ternary skutterudite Rh$_{2}$Ge$_{3}$S$_{3}$; DFT-r2SCAN; average net Bader charge per Rh atom -0.10 e; average net Bader charge per Ge atom 0.77 e; average net Bader charge per S atom -0.70 e